Computed values

[OFR2] Zr2AgGa (space group P4/mmm): volume of the conventional unit cell = 74.74 Å³, number of atoms in the cell = 4
[rigid-ion Morse (force field)] GeSi3O8 (space group P3): volume of the conventional unit cell = 211.5 Å³, number of atoms in the cell = 12
[DFT-PBEsol] SrCaPt2O6 (space group C2/m): volume of the conventional unit cell = 471.2 Å³, number of formula units Z = 4
[DFT-PBEsol] MnFeCoNi5 (space group Pmm2): volume of the conventional unit cell = 85.58 Å³, number of atoms in the cell = 8, volume per atom = 10.70 Å³
[r2SCAN+D4] CdAlCl4 (space group R-3): volume of the conventional unit cell (hexagonal axes) = 995.0 Å³, number of atoms in the cell = 36
[HSEsol] Mg3(PO4)2 (space group P21/c): volume of the conventional unit cell (Z = 4) = 571.0 Å³
[SCAN+rVV10] NbCoNi (space group Cmcm): volume of the conventional unit cell (12 atoms) = 151.1 Å³, volume per atom = 12.59 Å³
[DFT-PBEsol] Nb3Cr2 (space group I4/mmm): volume of the conventional unit cell (Z = 2) = 149.5 Å³
[PET-MAD-S 1.6 (machine-learned potential)] InBNP (space group R3m): volume of the conventional unit cell (hexagonal axes, 12 atoms) = 166.0 Å³
[PET-OMAD-S (machine-learned potential)] Ca4PSbBr2 (space group P2/m): volume of the conventional unit cell = 227.5 Å³, number of atoms in the cell = 8
[DFT-PBEsol] CaPd2As2 (space group I4/mmm): volume of the conventional unit cell = 186.4 Å³, number of atoms in the cell = 10
[DFT-PBEsol] Ru5Co2Ni (space group R-3m): volume of the conventional unit cell (hexagonal axes, Z = 3) = 300.6 Å³, volume per atom = 12.53 Å³
[r2SCAN+rVV10] Ga2SeS (space group P-6m2): volume of the conventional unit cell = 184.1 Å³, number of formula units Z = 2
[DFT-PBEsol] Ti2GaSeS2 (space group C2): volume of the conventional unit cell (Z = 2) = 195.0 Å³, volume per atom = 16.25 Å³
[PBE+U] V2Co2O3F9 (space group C2): volume of the conventional unit cell = 427.8 Å³, number of atoms in the cell = 32
[r2SCAN+D3(BJ)] Ta4Se7S (space group Pm): volume of the conventional unit cell = 259.8 Å³, number of formula units Z = 1
[DFT-r2SCAN] EuCu4Ga (space group Cmmm): volume of the conventional unit cell = 188.2 Å³, number of atoms in the cell = 12
[HSEsol] Zn8Ge8Sb15P (space group C2): volume of the conventional unit cell = 1736 Å³, number of atoms in the cell = 64
[MACE-MPA-0+D3(BJ) (machine-learned potential)] ordered Sn0.75Ge0.25O2 (space group Cmmm): volume of the conventional unit cell (24 atoms) = 278.9 Å³, volume per atom = 11.62 Å³
[PET-MAD-S 1.6 (machine-learned potential)] PtSi (space group Cmcm): volume of the conventional unit cell (Z = 4) = 130.2 Å³
[DFT-r2SCAN] YAuOS (space group Cmme): volume of the conventional unit cell (Z = 4) = 282.3 Å³
[PET-MAD-S 1.6 (machine-learned potential)] LaPtPdIn (space group P-6m2): volume of the conventional unit cell = 175.6 Å³, number of formula units Z = 2, volume per atom = 21.95 Å³
[r2SCAN+D3] Cs2ZnSn3Se8 (space group P212121): volume of the conventional unit cell (Z = 4) = 1830 Å³, volume per atom = 32.68 Å³
[DFT-r2SCAN] ZnSc4Zr (space group P4/mmm): volume of the conventional unit cell = 135.9 Å³, number of formula units Z = 1